{"formula": "MgSe2Zn", "sg": "No. 26", "xc": "r2SCAN and r2SCAN+rVV10", "remark": "signs depend on the cell's orientation", "r33 [pm/V]": -1.01, "r42 [pm/V]": 0.59, "r23 [pm/V]": 0.55, "r13 [pm/V]": 0.54, "r51 [pm/V]": 0.46}
{"formula": "CaO6Y2Zr", "sg": "No. 146", "xc": "r2SCAN", "remark": "signs depend on the cell's orientation", "r11 [pm/V]": -1.30, "r33 [pm/V]": -0.98, "r13 [pm/V]": -0.90, "r51 [pm/V]": -0.46, "r41 [pm/V]": -0.10, "r22 [pm/V]": 0.08}
{"formula": "chalcopyrite AlAs2In", "xc": "r2SCAN and r2SCAN+rVV10", "remark": "signs depend on the cell's orientation", "r63 [pm/V]": -2.22, "r41 [pm/V]": -1.97}
{"formula": "rhombohedral beta-CCuNS", "xc": "r2SCAN", "remark": "signs depend on the cell's orientation", "r33 [pm/V]": 2.26, "r13 [pm/V]": -1.68, "r51 [pm/V]": -1.34, "r22 [pm/V]": 0.36}
{"formula": "NaZn(CO3)(OH)", "sg": "No. 7", "xc": "r2SCAN", "remark": "signs depend on the cell's orientation", "r31 [pm/V]": 0.40, "r51 [pm/V]": 0.32, "r11 [pm/V]": -0.25, "r53 [pm/V]": 0.22}
{"formula": "6H-CdI2", "sg": "No. 156", "xc": "r2SCAN and r2SCAN+rVV10", "remark": "signs depend on the cell's orientation", "r51 [pm/V]": 0.37, "r33 [pm/V]": 0.30, "r13 [pm/V]": 0.26, "r22 [pm/V]": 0.06}
{"formula": "Cd2MgTe3", "sg": "No. 9", "xc": "r2SCAN and r2SCAN+rVV10", "remark": "signs depend on the cell's orientation", "r33 [pm/V]": 5.15, "r21 [pm/V]": 3.57, "r62 [pm/V]": 3.50, "r11 [pm/V]": -3.40, "r23 [pm/V]": -2.50, "r42 [pm/V]": -2.46}
{"formula": "In2Se3", "sg": "I41md", "xc": "r2SCAN and r2SCAN+rVV10", "remark": "signs depend on the cell's orientation", "r33 [pm/V]": -2.51, "r51 [pm/V]": -0.63, "r13 [pm/V]": 0.49}
{"formula": "InSe3", "sg": "No. 1", "xc": "r2SCAN and r2SCAN+rVV10", "remark": "signs depend on the cell's orientation", "r32 [pm/V]": 3.23, "r21 [pm/V]": -3.19, "r23 [pm/V]": -2.93, "r53 [pm/V]": -2.92, "r61 [pm/V]": 2.40, "r13 [pm/V]": -2.22}